First-principles data

- cubic Ti2MoAu intermetallic (Fm-3m, no. 225): DFT-r2SCAN ρ_calc 10.09 g/cm³, cohesive energy per atom 4.90 eV per atom, D(E_F) 0.98 per eV per atom
- monoclinic cesium chromium selenide CsCr5Se8 (C2/m, no. 12): DFT-r2SCAN ρ_calc 5.42 g/cm³, cohesive energy per atom 3.71 eV per atom
- tetragonal barium ruthenium silicide BaRuSi (P4/nmm, no. 129): DFT-PBE net magnetization 0.00 μB/atom
- tetragonal rubidium cobalt palladium chloride Rb2CoPdCl6 (P4/mmm, no. 123): r²SCAN+U+rVV10 calculated minimum vertical gap between the valence and conduction bands 0.94 eV